First-principles data

Bi1 Rb1 S2 (R-3m) | HSE06+D3 | unit cell volume (hexagonal axes, 12 atoms) 326.3 Å³
La2GaSi3 (Pmm2) | r2SCAN | unit cell volume 132.7 Å³ | number of atoms in the cell 6
Hf2 S5 Se1 Sn1 (Cm) | rVV10 | unit cell volume 429.8 Å³ | number of formula units Z 2
AuAg2Zn (I4/mmm) | PET-OMAD-S (machine-learned potential) | unit cell volume (8 atoms) 127.8 Å³
As1 Ca1 Rb1 (P4/nmm) | HSEsol | unit cell volume (6 atoms) 204.7 Å³ | volume per atom 34.12 Å³
C4 Hf1 Zr3 (Cmmm) | r2SCAN | unit cell volume (16 atoms) 206.8 Å³
Ca2ZnP2 (Pmmn) | r2SCAN | unit cell volume (Z = 2) 219.6 Å³ | volume per atom 21.96 Å³
Mo1 S1 Se7 W2 Zr1 (Pm) | rev-vdW-DF2 | unit cell volume (Z = 1) 254.1 Å³
RuPtNiSi3 (R3m) | SG4 | unit cell volume (hexagonal axes) 259.3 Å³ | number of atoms in the cell 18
CdBe4S3Se2 (R3m) | PET-OMAD-S (machine-learned potential) | unit cell volume (hexagonal axes, Z = 3) 514.9 Å³
Co2 Mn1 V1 (Fm-3m) | r2SCAN | unit cell volume 189.9 Å³ | number of atoms in the cell 16
Ir1 Ti1 Zr1 (Imma) | PBEsol | unit cell volume (12 atoms) 204.8 Å³